## C15H13FN2O (C2)
r2SCAN+rVV10 results
average net Bader charge per C atom: 0.19 e
average net Bader charge per H atom: 0.13 e
average net Bader charge per O atom: -1.27 e
average net Bader charge per N atom: -1.28 e
average net Bader charge per F atom: -0.69 e

## orthorhombic C$_4$H$_{12}$Si (Pnma, No. 62)
non-SCC DFTB+LJ (tight binding) results
computed E$_g$: 13.23 eV

## tetragonal BaPtGa$_6$ (P4/mmm, No. 123)
DFT-r2SCAN results
absorptive part of the interband relative permittivity at 0.5 eV: 66
absorptive part of the interband relative permittivity at 0.75 eV: 53
absorptive part of the interband relative permittivity at 1 eV: 41
absorptive part of the interband relative permittivity at 1.25 eV: 30
absorptive part of the interband relative permittivity at 1.5 eV: 17
absorptive part of the interband relative permittivity at 2 eV: 19

## tetragonal BeCd$_3$S$_4$ (I-42m, No. 121), (100) slab, 5.6 Å thick
DFT-HSE06 results
computed E$_g$: 1.35 eV

## monoclinic Fe$_2$(OH)$_3$Cl (P2$_1$/c, No. 14)
r2SCAN+U results
electron mass 2° off the c-axis: 0.43 m0
effective electron mass in the b direction: 0.44 m0
m$_n$* at 2° to the bc-plane normal: 0.46 m0

## Ga2STe2 (Imm2)
DFT-r2SCAN results
lowest Γ-point phonon frequency excluding acoustic modes (imaginary reported as negative): 64.79 cm^-1
mean electronic dielectric constant ε$_∞$: 7.686
mean long-wavelength refractive index: 2.772

## rhombohedral TlSbF$_6$ (R-3m, No. 166), initialized in the R-3m phase
DFT-HSE06 results
incompressibility: 15 GPa

## monoclinic InCl$_3$ (C2/m, No. 12)
r2SCAN with spin–orbit coupling results
valence-band spin-splitting energy: 0.00 meV
linear-in-k valence-band spin-splitting parameter: 0.00 eV Å
spin splitting of the conduction band: 0.00 meV
conduction-band spin-splitting coefficient α: 0.00 eV Å

## spinel Y$_2$MgSe$_4$, interstitial H atom
r2SCAN+rVV10 with HSE06 band edges results
trap level E$_t$ − E$_v$ (+1/−1): 1.39 eV
trap depth E$_c$ − E$_t$ (+1/−1): 0.78 eV

## tetragonal ordered Hf$_{0.5}$Zr$_{0.5}$SiO$_4$ (I-4m2, No. 119), 600 K
DFT-r2SCAN results
κ$_L$ along a in a single 100 nm grain: 5.8 W m⁻¹ K⁻¹
intragranular κ$_{lat}$ along the b axis (grain size 100 nm): 5.8 W m⁻¹ K⁻¹
single-grain lattice thermal conductivity κ$_l$ (c axis, 100 nm grain): 6.4 W m⁻¹ K⁻¹

## Sc6Ni5Ga (Cmmm)
DFT-r2SCAN results
scandium 3d density of states at the Fermi energy per eV per scandium atom: 0.57
nickel 3d density of states at the Fermi energy per eV per nickel atom: 0.53
gallium 4s density of states at the Fermi energy per eV per gallium atom: 0.033
gallium 4p density of states at the Fermi energy per eV per gallium atom: 0.62

## BiFeVO5 (P-1)
r2SCAN+U results
stiffness coefficient c$_{45}$: 21.7 GPa
stiffness coefficient c$_{46}$: 1.8 GPa
stiffness coefficient c$_{56}$: 4.9 GPa

## Ca2GaSi (Amm2)
DFT-r2SCAN results
electron-phonon coupling constant λ: 0.215
mean free path l$_e$ of conduction electrons at 300 K: 9.888 nm

## orthorhombic Na$_2$MgBrClI$_2$ (Immm, No. 71)
PET-MAD-S 1.6+D3(BJ) (machine-learned potential) results
lowest Γ-point phonon frequency excluding acoustic modes (imaginary reported as negative): -59.22 cm^-1

## orthorhombic ordered Al$_{0.5}$In$_{0.25}$Ga$_{0.25}$As$_{0.25}$Sb$_{0.75}$ (Amm2, No. 38)
DFT (LDA) results
V/N: 28.0 Å³ per atom

## orthorhombic Mg$_6$Pt$_5$ (Cmmm, No. 65)
DFT-r2SCAN results
average net Bader charge per Mg atom: 1.60 e
average net Bader charge per Pt atom: -1.92 e